Computed values

* TiSiO4 (F-43m), Tb on Ti's site: r2SCAN with HSE06 band edges (remark: further charges may be stable; 4f levels left out) transition level ε(0/-1) measured from the VBM 2.13 eV, transition level ε(0/-1) measured down from the CBM 3.72 eV
* Mg2SnGeN4 (Pmn21), Al on Ge's site: r2SCAN with HSE06 band edges (remark: further charges may be stable) transition level ε(0/-1) measured from the VBM 0.91 eV, transition level ε(0/-1) measured down from the CBM 1.82 eV
* zinc-blende GeSi (F$\bar{4}$3m, no. 216), substitutional potassium impurity at the germanium site (K$_{\mathrm{Ge}}$): r2SCAN with HSE06 band edges transition level ε(+1/0) measured from the VBM 0.17 eV, transition level ε(+1/0) measured down from the CBM 0.93 eV, transition level ε(0/-1) measured from the VBM 0.63 eV, transition level ε(0/-1) measured down from the CBM 0.47 eV, transition level ε(-1/-2) measured from the VBM 1.01 eV, transition level ε(-1/-2) measured down from the CBM 0.09 eV
* cubic CdNa$_{6}$Cl$_{8}$ (Fm$\bar{3}$m, no. 225), substitutional sulfur impurity at the chlorine site (S$_{\mathrm{Cl}}$), atomic position 24e: 0.24, 0, 0: DD-RSH-CAM (remark: further charges may be stable) transition level ε(0/-1) measured from the VBM 4.08 eV, transition level ε(0/-1) measured down from the CBM 4.02 eV
* cubic Sr$_{3}$BaF$_{8}$ (Pm$\bar{3}$m, no. 221), substitutional oxygen impurity at the fluorine site (O$_{\mathrm{F}}$): r2SCAN with HSE06 band edges transition level ε(+2/+1) measured from the VBM 0.62 eV, transition level ε(+2/+1) measured down from the CBM 8.01 eV, transition level ε(+1/0) measured from the VBM 1.80 eV, transition level ε(+1/0) measured down from the CBM 6.83 eV, transition level ε(0/-1) measured from the VBM 4.39 eV, transition level ε(0/-1) measured down from the CBM 4.24 eV
* stannite SnBeCu$_{2}$S$_{4}$, substitutional magnesium impurity at the copper site (Mg$_{\mathrm{Cu}}$): HSE06 (remark: further charges may be stable) transition level ε(+1/0) measured from the VBM 1.13 eV, transition level ε(+1/0) measured down from the CBM 0.03 eV
* Sr2ZnMoO6 (I4/m), F on O's site, site 8h at 0.22 0.3 0: HSE06 (remark: further charges may be stable) transition level ε(+1/0) measured from the VBM 3.34 eV, transition level ε(+1/0) measured down from the CBM 0.31 eV
* rhombohedral TiZrPb$_{2}$O$_{6}$ (R3m, no. 160), substitutional nickel impurity at the titanium site (Ni$_{\mathrm{Ti}}$): r2SCAN with HSE06 band edges transition level ε(-2/-4) measured from the VBM 3.62 eV
* orthorhombic CaSe$_{2}$O$_{5}$ (Pbca, no. 61), substitutional carbon impurity at the oxygen site (C$_{\mathrm{O}}$), Wyck. 8c, x/a = 0.21, y/b = 0.21, z/c = 0.01: DD-RSH-CAM (remark: further charges may be stable) transition level ε(+4/+3) measured from the VBM 2.13 eV, transition level ε(+4/+3) measured down from the CBM 4.45 eV, transition level ε(+3/+2) measured from the VBM 2.26 eV, transition level ε(+3/+2) measured down from the CBM 4.32 eV, transition level ε(+2/+1) measured from the VBM 2.44 eV, transition level ε(+2/+1) measured down from the CBM 4.14 eV
* tetragonal In$_{2}$AsP (P$\bar{4}$m2, no. 115), vacancy on the phosphorus sublattice (V$_{\mathrm{P}}$): DD-RSH-CAM (remark: further charges may be stable) transition level ε(+3/+1) measured from the VBM 0.13 eV, transition level ε(+3/+1) measured down from the CBM 0.80 eV, transition level ε(+1/-1) measured from the VBM 0.88 eV, transition level ε(+1/-1) measured down from the CBM 0.05 eV
* LuNbO4 (P2/c), F on O's site, site 4g at 0.25 0.07 0.59: r2SCAN with HSE06 band edges (remark: further charges may be stable) transition level ε(+1/0) measured from the VBM 3.95 eV
* Sr2ZnP2 (Ibam), Cr on Zn's site: HSE06 transition level ε(+2/+1) measured from the VBM 0.11 eV, transition level ε(+2/+1) measured down from the CBM 1.29 eV, transition level ε(+1/0) measured from the VBM 0.42 eV, transition level ε(+1/0) measured down from the CBM 0.98 eV, transition level ε(0/-1) measured from the VBM 0.97 eV, transition level ε(0/-1) measured down from the CBM 0.42 eV
* tetragonal NbO$_{5}$As (P4/n, no. 85), vacancy on the arsenic sublattice (V$_{\mathrm{As}}$): HSE06 transition level ε(0/-1) measured from the VBM 2.81 eV, transition level ε(0/-1) measured down from the CBM 2.03 eV, transition level ε(-1/-2) measured from the VBM 2.88 eV, transition level ε(-1/-2) measured down from the CBM 1.95 eV, transition level ε(-2/-3) measured from the VBM 2.93 eV, transition level ε(-2/-3) measured down from the CBM 1.90 eV
* cubic ZnTe (F$\bar{4}$3m, no. 216), tungsten interstitial defect (W$_{\mathrm{i}}$): DD-RSH-CAM transition level ε(+3/+2) measured from the VBM 0.54 eV, transition level ε(+3/+2) measured down from the CBM 2.26 eV, transition level ε(+2/+1) measured from the VBM 1.13 eV, transition level ε(+2/+1) measured down from the CBM 1.68 eV, transition level ε(+1/0) measured from the VBM 1.73 eV, transition level ε(+1/0) measured down from the CBM 1.07 eV
* Ba2Ga6O11 (Pnnm), interstitial Ga: r2SCAN with HSE06 band edges transition level ε(+3/+1) measured from the VBM 2.71 eV, transition level ε(+3/+1) measured down from the CBM 1.83 eV, transition level ε(+1/0) measured from the VBM 4.06 eV
* monoclinic ZrO$_{2}$, complex of a fluorine interstitial defect and a substitutional calcium impurity at the zirconium site (F$_{\mathrm{i}}$–Ca$_{\mathrm{Zr}}$): PBE0 (remark: Ca_Zr–F_i(-1) can rearrange into a lower defect; the host may rearrange around Ca_Zr–F_i(-1); Ca_Zr–F_i can rearrange into a lower defect) transition level ε(-1/-3) measured from the VBM 2.48 eV
* monoclinic In$_{2}$ZnCu$_{2}$S$_{5}$ (Cm, no. 8), copper on the zinc site (Cu$_{\mathrm{Zn}}$): r2SCAN with HSE06 band edges transition level ε(0/-1) measured from the VBM 0.58 eV, transition level ε(0/-1) measured down from the CBM 0.57 eV
* orthorhombic SnCa$_{2}$O$_{4}$ (Pbam, no. 55), substitutional aluminum impurity at the tin site (Al$_{\mathrm{Sn}}$): HSE06 (remark: further charges may be stable) transition level ε(+2/+1) measured from the VBM 0.73 eV, transition level ε(+2/+1) measured down from the CBM 3.80 eV, transition level ε(+1/-1) measured from the VBM 1.22 eV, transition level ε(+1/-1) measured down from the CBM 3.32 eV
* triclinic Ge$_{4}$Se$_{3}$S (P$\bar{1}$, no. 2), substitutional zirconium impurity at the germanium site (Zr$_{\mathrm{Ge}}$), Wyckoff position 2i (0.24, 0.62, 0.62): DD-RSH-CAM (remark: further charges may be stable) transition level ε(+2/+1) measured from the VBM 0.58 eV, transition level ε(+2/+1) measured down from the CBM 0.87 eV
* β-TaON (P21/c), C on N's site: r2SCAN with HSE06 band edges transition level ε(+3/+2) measured from the VBM 1.36 eV, transition level ε(+3/+2) measured down from the CBM 1.77 eV
* monoclinic CdCu$_{2}$SiSeS$_{3}$ (Cm, no. 8), substitutional lithium impurity at the cadmium site (Li$_{\mathrm{Cd}}$): HSE06 transition level ε(0/-1) measured from the VBM 0.12 eV, transition level ε(0/-1) measured down from the CBM 1.97 eV
* B1 YN, substitutional hafnium impurity at the yttrium site (Hf$_{\mathrm{Y}}$): r2SCAN with HSE06 band edges (remark: further charges may be stable; Its formation energy is below zero at every Fermi level, so either the crystal takes up this defect in bulk, or a competing phase that would limit it isn't listed) transition level ε(+1/0) measured from the VBM 1.10 eV, transition level ε(+1/0) measured down from the CBM 0.00 eV
* alpha-Al$_{2}$O$_{3}$ (R$\bar{3}$c, no. 167), complex of a substitutional zinc impurity at the aluminum site and a substitutional germanium impurity at the aluminum site (Zn$_{\mathrm{Al}}$–Ge$_{\mathrm{Al}}$): PBE0 (remark: some electrons of Ge_Al–Zn_Al(-4) may be the host's own; Ge_Al–Zn_Al(-4) may not be converged) transition level ε(-2/-4) measured from the VBM 8.45 eV
* Mg2ZnSeS2 (Cmc21), N on Se's site: HSE06 transition level ε(0/-1) measured from the VBM 0.96 eV, transition level ε(0/-1) measured down from the CBM 2.85 eV